| Compound | Space group | Case | Theory | Remark | Result | lab value |
|---|---|---|---|---|---|---|
| ScSbS3 | No. 62 | - | HSE06 hybrid DFT | - | magnetic moment 0.00 μB/atom | - |
| CaNiO2 | No. 123 | - | HSE06 hybrid DFT | - | electron effective mass 0.98 m_e | - |
| BaGa2SiS6 | P1 | - | r2SCAN meta-GGA | signs depend on the cell's orientation | piezoelectric strain coefficient (d31) 0.6 pC/N; piezoelectric strain coefficient (d32) 0.7 pC/N; piezoelectric strain coefficient (d33) -5.9 pC/N; piezoelectric strain coefficient (d34) -11.9 pC/N; piezoelectric strain coefficient (d35) 6.6 pC/N; piezoelectric strain coefficient (d36) -5.9 pC/N | - |
| zircon-type HoCrO4 | - | - | r2SCAN+DMFT on the frontier bands at 600 K | 4f moments left out | instantaneous local moment along one axis by DMFT on the frontier bands 1 μB | - |
| 4H-SiC | - | substitutional As on the Si site next to substitutional Mg on the Si site | HSE06 hybrid DFT | shallow levels aren't counted | highest stable charge 1 e; lowest stable charge -1 e | - |
| Cu2PdSiS4 | No. 121 | - | r2SCAN meta-GGA | - | formation energy -0.46 eV/atom | - |
| Sr6MgW4O18 | No. 1 | - | r2SCAN+U | - | mean Bader basin volume (Sr) 16.9 Å³; mean Bader basin volume (Mg) 5.0 Å³; mean Bader basin volume (W) 9.5 Å³; mean Bader basin volume (O) 15.0 Å³ | - |
| CuSe2O5 | No. 14 | - | r2SCAN+U | - | nearest neighbours (Se–O) 1.67 Å; nearest neighbours (Cu–O) 1.95 Å | - |
| RhSbSe | No. 198 | hole carriers | HSE06 + SOC | - | highest power factor over relaxation time (with a coefficient of at least 100 microvolt per K, 300 K) 25 ×10¹⁰ W/(m K² s) | - |
| Sc4SbTeSe2 | No. 10 | - | r2SCAN meta-GGA | - | colour CIELAB (L*) 61; colour CIELAB (a*) 5; colour CIELAB (b*) -2; colour CIELAB (C*) 5 | - |
| ErRu2Si2 | No. 139 | - | r2SCAN meta-GGA | - | permittivity at 633 nm (ε1) 6.0; permittivity at 633 nm (ε2) 15 | - |
| NH4AgWS4 | No. 82 | - | r2SCAN+rVV10 | - | hole mass (in the ab plane) 7.4 m_e; hole mass (along c) 0.83 m_e | - |
| Y2Mg3Zn2 | No. 12 | - | r2SCAN meta-GGA | - | interband ε2 (0.5 eV) 129; interband ε2 (0.75 eV) 61; interband ε2 (1 eV) 34; interband ε2 (1.25 eV) 19; interband ε2 (1.5 eV) 14; interband ε2 (2 eV) 12 | - |
| Mg5PtIn | P4/mmm | - | r2SCAN meta-GGA | metallic, and in good metals electrons carry most of the heat | bulk over shear modulus 1.75; longitudinal sound speed 4.55 km/s; transverse sound speed 2.59 km/s; mean sound speed 2.88 km/s; Debye temperature 311 K; minimum lattice thermal conductivity 0.71 W/(m K) | - |
| K17Fe5O16 | No. 8 | - | r2SCAN+U | - | energy above hull 0.0 meV/atom; density 2.84 g/cm³ | - |
| GeC | No. 156 | substitutional B on the Ge site (site 5 of 5), 1 in every 15 substituted | DFT-LDA | - | computed widest gap near the Fermi level 1.742 eV; computed gap between filled and empty levels 0.000 eV | - |
| alpha-Cu(IO3)2 | - | - | r2SCAN meta-GGA | - | energy above hull 0.0 meV/atom; cohesive energy 3.00 eV/atom; density 5.19 g/cm³; formation energy with spin-orbit coupling -0.380 eV/atom | density = 5.275 g/cm³ (α, monoclinic); Cu(IO3)2 (phase not stated): formation enthalpy = -388 kJ/mol, or -0.447 eV/atom (298.15 K) |
| Nb3B4 | Immm | -1.6% biaxial strain in the (100) plane | r2SCAN meta-GGA | - | density of states within about 0.2 eV of the Fermi level 0.267 states/eV per atom; energy relative to the unstrained cell 10.95 meV/atom; mean in-plane stress, positive in tension -10.82 GPa | - |
| Pt3Ni5Ge3Si5 | Cm | Ag substituting for Ni (next to 3 Ge, 3 Ni, 1 Pt and 3 Si), 1 in 10 | HSE06 hybrid DFT | - | density of states within about 0.4 eV of the Fermi level 0.252 states/eV per atom | - |
| LaIn2Bi3 | No. 65 | - | r2SCAN+rVV10 | - | unscreened plasma energy of free electrons 3.32 eV; least unscreened plasma energy over polarisations 2.75 eV; lowest plasmon 11.61 eV; plasmonic quality −ε1/ε2 at 633 nm 0.53; sunlight absorbed by an opaque piece 30 %; daylight through a 10 nm film 18 % | - |
| Au8GeSb2 | C2/m | - | r2SCAN meta-GGA | - | absorption of a small sphere in water (400 to 700 nm) 14 μm²/μm³; absorption of a small sphere in water (700 to 1350 nm) 2.4 μm²/μm³ | - |
| YbBiBr6 | No. 146 | - | r2SCAN+rVV10 | - | magnetic moment 0.00 μB/atom | - |
| In2PbF4 | No. 139 | two-dimensional crystal, 3 ML | DFT-LDA | - | cleavage energy 0.49 J/m2 | - |
| (110) Ti5AlSb2 surface | No. 140 | top layer Ti2Sb2, then 2 Ti | r2SCAN meta-GGA | - | work function 3.97 eV | - |